- tetragonal In3As2Sb [I-4m2, tetragonal]: GGA-PBEsol unit cell volume 364.0 Å³, number of atoms in the cell 12